{"compound": "ordered In0.5Al0.5P0.5As0.5", "space_group": "P3m1, #156", "method": "r2SCAN", "unit cell volume [Å³]": 96.72, "number of atoms in the cell": 4}
{"compound": "KDyTe2", "space_group": "R-3m, #166", "method": "r2SCAN", "unit cell volume (hexagonal axes, Z = 3) [Å³]": 426.4}
{"compound": "Zr3O", "space_group": "P6322, #182", "method": "r2SCAN", "unit cell volume [Å³]": 143.7, "number of formula units Z": 2, "volume per atom [Å³]": 17.96}
{"compound": "Ni3PdGeSi3", "space_group": "Pm", "method": "PET-OMat-S (machine-learned potential)", "unit cell volume [Å³]": 105.9, "number of formula units Z": 1}
{"compound": "MoNi3", "space_group": "Pmmn, #59", "method": "r2SCAN", "unit cell volume (8 atoms) [Å³]": 92.32}
{"compound": "CsC7Bi3", "space_group": "Pc, #7", "method": "r2SCAN", "unit cell volume (Z = 4) [Å³]": 977.7, "volume per atom [Å³]": 22.22}
{"compound": "LiGaAl", "space_group": "P63/mmc, #194", "method": "PBEsol", "unit cell volume (6 atoms) [Å³]": 99.77}
{"compound": "TaAl2", "space_group": "P63/mmc", "method": "r2SCAN", "unit cell volume (Z = 4) [Å³]": 186.1}
{"compound": "HfNbCoSi2", "space_group": "C2/m, #12", "method": "HSE06", "unit cell volume (Z = 4) [Å³]": 292.1}
{"compound": "Ba4Pd4LiAg3Zn4", "space_group": "R3m, #160", "method": "PBEsol", "unit cell volume (hexagonal axes, Z = 3) [Å³]": 1143}
{"compound": "Sc4ZrRu5", "space_group": "P4/mmm, #123", "method": "r2SCAN", "unit cell volume (10 atoms) [Å³]": 165.0}
{"compound": "Al4AsPSb2", "space_group": "Pm", "method": "PBE+D4", "unit cell volume (8 atoms) [Å³]": 200.6}